Computed values

| Formula | Symmetry | System | Method | Result |
|---|---|---|---|---|
| Ba5Ge4 | C2/m, no. 12 | - | r2SCAN | bulk modulus 28 GPa |
| LaCaPS | R3m, no. 160 | at 600 kelvin | r²SCAN+rVV10 | lattice thermal conductivity 3.3 W/(m K); isotopically pure lattice thermal conductivity 3.3 W/(m K); lattice thermal conductivity in 100 nm grains 2.5 W/(m K); lattice thermal diffusivity 2.1 mm²/s; isochoric heat capacity 1.58 MJ/(m³ K); heat capacity weighted anharmonic linewidth percent of frequency 2.6 |